First-principles data

1. Co2B (I4/mcm): r²SCAN P(EF) -46 %